First-principles data

With HSE06 + SOC, we obtain for electrons in Bi$_8$Te$_9$ (R$\bar{3}$m, no. 166) a 600 K Seebeck coefficient when doped to 1e+18 carriers per cubic centimeter of -13 μV/K, a 600 K Seebeck coefficient when doped to 1e+19 carriers per cubic centimeter of -17 μV/K, a 600 K Seebeck coefficient when doped to 1e+20 carriers per cubic centimeter of -59 μV/K and a 600 K Seebeck coefficient when doped to 1e+21 carriers per cubic centimeter of -47 μV/K.